Simulation summary

1. NpAu$_{2}$K$_{2}$Se$_{4}$ [C2/m, no. 12]: r²SCAN+rVV10 total magnetic moment per formula unit 0.00 μB
2. GaY$_{6}$Se$_{3}$S$_{2}$ [C2/m, no. 12]: r²SCAN+rVV10 total magnetic moment per formula unit 0.00 μB
3. OsBaRb$_{2}$O$_{4}$ [I$\bar{4}$, no. 82]: r2SCAN total magnetic moment per formula unit 2.0 μB
4. RuCo [R-3m]: PBEsol (remark: not the ground state) total magnetic moment per formula unit 1.11 μB
5. SmN [Fm$\bar{3}$m, no. 225]: HISS (remark: other calculations of this phase find no net moment) total magnetic moment per formula unit 5.0 μB
6. InRh$_{2}$Sc [P4/mmm, no. 123]: r2SCAN total magnetic moment per formula unit 0.00 μB
7. Np$_{3}$O$_{7}$F [Cmmm, no. 65]: r²SCAN+U total magnetic moment per formula unit 0.00 μB
8. Na2AuCoO4 [Pm]: PBEsol+SOC total magnetic moment per formula unit 0.00 μB
9. Bi$_{4}$AgBa$_{3}$O$_{12}$ [Im$\bar{3}$m, no. 229]: r2SCAN total magnetic moment per formula unit 0.00 μB
10. Zn$_{3}$Ir$_{3}$U$_{3}$H$_{2}$ [P$\bar{6}$2m, no. 189]: r2SCAN (remark: the magnetic order is undecided) total magnetic moment per formula unit 0.00 μB
11. Pd$_{2}$Ni$_{4}$Mo [P1, no. 1]: r2SCAN total magnetic moment per formula unit 1.01 μB
12. VWTa$_{2}$S$_{8}$ [P3m1, no. 156]: OFR2 (remark: doubtful; another spin order may be lower) total magnetic moment per formula unit 1.52 μB